Simulation summary

compound & space group & case & functional & result \\
\hline
ScZrAl & I4mm & - & PET-OMat-S (machine-learned potential) & VRH shear modulus G 39.98 GPa; isotropic Young's modulus in the Voigt–Reuss–Hill (VRH) scheme 102.5 GPa; elastic constant C11 112.5 GPa; elastic constant C12 44.58 GPa; elastic constant C13 71.49 GPa; elastic constant C33 109.2 GPa \\
LaAg2Al2 & I4/mmm & at 6 GPa & HSEsol & minimum optical phonon frequency ω_min at the Γ point (imaginary modes negative) 64.99 1/cm \\
V2PdN & R3m & - & r²SCAN & partial DOS of V 3d states at E_F per eV and V atom 0.88; partial DOS of Pd 4d states at E_F per eV and Pd atom 0.38; partial DOS of N 2p states at E_F per eV and N atom 0.043 \\
beta-Ga2O3 & C2/m & N(O)-F(O) pair & HSE & E_b for (F(O)-N(O)) (q = +2) formed from F(O) (q = +1) + N(O) (q = +1) (positive = bound) -0.35 eV; E_b for (F(O)-N(O)) (q = +1) formed from F(O) (q = +1) + N(O) (q = 0) (positive = bound) 0.06 eV; E_b for (F(O)-N(O)) (q = 0) formed from F(O) (q = +1) + N(O) (q = -1) (positive = bound) 0.73 eV \\